First-principles data

crystal	symmetry	theory	long-wavelength index of refraction	electronic part of the relative permittivity (ε_el)	refractive index n (λ = 589 nm)	long-wavelength Δn	birefringence Δn at 589 nm	lowest photon energy with direct absorption coefficient α_dir ≥ 1 μm⁻¹ [eV]
HgCd2Te3	Cmc21	r2SCAN shifted to the HSE06 gap + SOC	2.92	8.51	3.25	0.015	0.096	0.80
Au2Cl3	Fdd2, orthorhombic	r2SCAN+rVV10 shifted to the HSE06 gap	2.65	7.01	2.57	0.499	0.519	1.17